Simulation summary

formula; space group; method; result
Ba2GaAsTe5; Cmc21; r²SCAN+rVV10; "electron mass (along a) 0.14 m_e; electron mass (along c) 0.31 m_e; electron mass (along b) 0.67 m_e"
GaPuCl5; C2/c, monoclinic; r²SCAN+rVV10; "electron mass (at 3° from the normal to the bc plane) 0.70 m_e; electron mass (along b) 1.4 m_e; electron mass (at 3° from c) 2.5 m_e"
RbSm(CO3)2; C2/c; r2SCAN meta-GGA; "electron mass (at 5° from the normal to the bc plane) 0.91 m_e; electron mass (along b) 1.0 m_e; electron mass (at 5° from c) 2.6 m_e"
VMoO5; Cm, monoclinic; r²SCAN+U; "electron mass (along b) 1.1 m_e; electron mass (along c) 4.2 m_e; electron mass (normal to the bc plane) 21 m_e"
monoclinic TlGaS2; C2/c; r²SCAN+rVV10; "electron mass (at 4° from the normal to the ab plane) 0.38 m_e; electron mass (across that direction) 0.43 m_e"
Tm4Si2O7S3; I41/amd, tetragonal; r2SCAN meta-GGA; "electron mass (in the ab plane) 1.6 m_e; electron mass (along c) 0.92 m_e"
LiCuGa2Se4; I-42m; r2SCAN meta-GGA; "electron mass (in the ab plane) 0.16 m_e; electron mass (along c) 0.19 m_e"
C30H24N4O2; P1; r²SCAN+rVV10; "electron mass (at 3° from [1−10]) 4.5 m_e; electron mass (at 11° from [110]) 14 m_e"